Computed values

Task: estimate the DFT (r2SCAN) result for trigonal SrRu$_2$O$_6$ (P$\bar{3}$1m, No. 162).
Answer: magnetic moment 0.00 μB/atom

Task: estimate the r²SCAN+rVV10 with HSE06 band edges result for Te on Sb's site in rhombohedral SbI3 (R-3).
Answer: trap level E$_t$ − E$_v$ (0/+1) 1.20 eV, trap depth E$_c$ − E$_t$ (0/+1) 1.41 eV, trap level E$_t$ − E$_v$ (-1/0) 1.34 eV and trap depth E$_c$ − E$_t$ (-1/0) 1.27 eV

Task: estimate the r²SCAN+rVV10 result for NbRu(101) on NbAs(001).
Answer: closest atomic contact across the interface 2.45 angstrom

Q: What does DFT (r2SCAN) give for orthorhombic Nb$_3$Mo$_2$Ru (Cmmm, No. 65)?
A: The lattice constant a is 4.520 angstrom, the lattice constant b is 13.59 angstrom, the length of lattice vector c is 6.403 angstrom, the crystal density is 9.653 g/cm³ and the average nearest-neighbor distance ⟨d$_{NN}$⟩ is 2.763 angstrom.

Task: estimate the r²SCAN+rVV10 result for monoclinic C$_6$H$_{16}$Cl$_4$CoN$_2$ (C2/c, No. 15).
Answer: valence band edge splitting ΔE$_v$ between spin channels 0.86 eV and E$_{CBM}$(opposite spin) − E$_{CBM}$ 2.36 eV

Q: What does r²SCAN with HSE06 band edges give for the $\mathrm{Sb_{La}}$ defect in orthorhombic LaSb$_3$O$_9$ (Cmcm, No. 63) (growth conditions most conducive to defect formation) (remark: further charges may be stable)?
A: The formation energy (charge +1, Fermi level at VBM) is 0.81 eV and the formation energy (charge 0, Fermi level at VBM) is 0.81 eV.

Q: What does DFT (r2SCAN) give for the hexagonal GdZnAl (0001) surface (P6$_3$/mmc, No. 194)?
A: The surface energy γ is 1.21 J/m^2.

Task: estimate the DFT (r2SCAN) result for hexagonal KZnBe$_3$F$_9$ (P$\bar{6}$c2, No. 188).
Answer: largest linear electro-optic coefficient 0.41 pm/V, maximum electro-optic figure of merit n³r 1.03 pm/V and largest n³r divided by the dielectric constant along the field 0.24 pm/V

Q: What does DFT (r2SCAN) give for hexagonal Y$_5$Sn$_3$P (P6$_3$/mcm, No. 193)?
A: The reflectance trough wavelength is 400 nm and the R at the reflectance dip is 38 %.

Task: estimate the r²SCAN+U+rVV10 result for triclinic CrVI$_4$ (P$\bar{1}$, No. 2).
Answer: magnetic moment 0.00 μB/atom

Q: What does r²SCAN+U give for the huntite-type neodymium ferroborate (10$\bar{1}$1) surface (top layer O, then O and Fe, from the bulk band edges) (remark: 4f levels left out)?
A: The conduction band minimum below the vacuum level is 4.75 eV.

Q: What does DFT (r2SCAN) give for monoclinic In$_2$MoO$_4$(TeO$_3$)$_2$ (P2$_1$/c, No. 14)?
A: The modulus of rigidity is 27 GPa and the E is 67 GPa.

Task: estimate the PET-OMat-S (machine-learned potential) result for Mn2Pd3Al (P4mm).
Answer: atomic volume 15.0 Å³ per atom

Q: What does DFT (r2SCAN) give for rhombohedral Cu$_3$Ni$_3$Te$_8$ (R$\bar{3}$m, No. 166)?
A: The magnetic polarization J is 0.053 T and the spin polarization P at the Fermi energy is 9 %.

Task: estimate the r²SCAN+rVV10 result for hexagonal CsNbTe$_3$ (P6$_3$/mmc, No. 194).
Answer: modulus of rigidity 11 GPa and E 28 GPa

Task: estimate the DFT (r2SCAN) result for trigonal PbPuRuO$_6$ (P$\bar{3}$1c, No. 163).
Answer: electron eff. mass (ab plane) 12 m_e

Q: What does DFT (r2SCAN) give for orthorhombic ZrPd$_2$In$_2$ (Pmmn, No. 59)?
A: The ΔH$_f$ is -0.62 eV atom⁻¹.

Task: estimate the hybrid DFT (HSE06) result for the $\mathrm{V_{N}}$ defect in monoclinic ordered In$_{0.125}$Al$_{0.875}$N (Cm, No. 8) (Wyckoff position 4b at (0.03, 0.27, 0.19)) (remark: further charges may be stable).
Answer: zero-phonon transition energy for hole capture by the q = 0 defect 3.78 eV, relaxation energy for hole capture in charge state 0 0.75 eV, mean phonon energy ħω for hole capture at q = 0 65 meV, lower-bound Huang-Rhys factor for capture of a hole by the defect with charge 0 11.5, classical nonradiative hole-trapping barrier (defect charge 0 before capture) 3.05 eV and PL peak position for radiative hole capture by the 0 charge state 3.03 eV

Q: What does DFT (r2SCAN) give for tetragonal Ti$_2$CoNiPt$_2$Zn$_2$ (P$\bar{4}$m2, No. 115)?
A: The asymmetry parameter of the electric field gradient at Zn is 0.64, the absolute value of eQV_zz/h at the zinc nucleus is 0.380 MHz and the highest Zn NQR frequency is 0.107 MHz.

Task: estimate the DFT (r2SCAN) result for NiAs-type cobalt monosulfide (remark: In frozen waves, with the same functional and other k-points, the mode nearest to the one at 643i cm⁻¹ lies at 354i, so that frequency is doubtful).
Answer: K 107 GPa

Q: What does r²SCAN+rVV10 with HSE06 band edges give for the $\mathrm{H_{i}}$ defect in ZnTe (zinc telluride) (growth conditions most conducive to defect formation)?
A: The formation energy (charge +1, Fermi level at VBM) is 1.29 eV and the formation energy (charge -1, Fermi level at VBM) is 3.33 eV.

Task: estimate the SevenNet-l3i5 (machine-learned potential) result for tetragonal Sc$_2$PdSb$_3$ (P$\bar{4}$m2, No. 115) (ε$_{biax}$ = +1.5% in the (001) plane) (remark: doubtful: it relaxed to a cell whose proportions differ from the given one's by over 8%).
Answer: atomic volume 22.8 Å³ per atom

Q: What does hybrid DFT (HSE06) give for tetragonal Ti$_3$Ru$_2$Ga (P4/mmm, No. 123)?
A: The lowest Γ-point phonon frequency excluding acoustic modes (imaginary reported as negative) is 123.6 cm^-1.

Q: What does hybrid DFT (HSE06) give for monoclinic Ca$_2$FeAl$_2$Si$_3$O$_{12}$(OH) (P2$_1$/m, No. 11)?
A: The high-frequency dielectric constant is 3.06, the n is 1.75, the birefringence magnitude is 0.032, the sub-bandgap reflectance is 0.074 and the electronic polarizability α$_e$ is 22.4 Å³ per formula unit.
Measurements on it find a refractive index of 1.755 (epidote, at 589 nm, middle principal value) and a size of the birefringence of 0.045 (epidote).